DFT results

AgCo$_{4}$Cu$_{2}$Ir in P3m1 | PBEsol | volume of the unit cell 101.3 Å³ | number of formula units Z 1
Ca$_{2}$MgNZn in P4/mmm | PET-MAD-S 1.6 (machine-learned potential) | volume of the unit cell 101.9 Å³ | number of formula units Z 1
ordered Sr$_{0.5}$Ca$_{0.5}$AgF$_{4}$ in I422 | r2SCAN | unit cell volume (24 atoms) 349.6 Å³
AlLa$_{4}$O$_{12}$Y$_{3}$ in P-1 | PBEsol | unit-cell volume 280.0 Å³ | number of atoms in the cell 20
Ag$_{3}$NbSeTe$_{3}$ in R3m | HSE06 | unit cell volume (hexagonal axes) 796.0 Å³ | number of atoms in the cell 24
As$_{3}$Rh$_{4}$Sb in Pm | r²SCAN+rVV10 | cell volume V 130.0 Å³ | number of formula units Z 1
Al$_{2}$Ba in Fd-3m | r²SCAN+rVV10 | volume of the conventional unit cell 608.7 Å³ | number of formula units Z 8 | volume per atom 25.36 Å³
Ti4AlSn in C2/m | PBEsol | volume of the unit cell 204.6 Å³ | number of formula units Z 2